PBEsol+DMFT run on hexagonal Ti3GeN2 in P6_3/mmc, hexagonal, (11-20) in-plane biaxial strain of -2.25% finished: electronic heat capacity coefficient γ = 7.542 mJ/(mol K²)
PBEsol+DMFT run on PtNi in Pmmn finished: electronic heat capacity coefficient γ = 17.934 mJ/(mol K²); vs experiment: Pt0.5Ni0.5 (alloy, disordered fcc, Fm-3m): Sommerfeld coefficient 12.81 mJ/(mol K²) (polycrystal, disordered, low-temperature specific heat)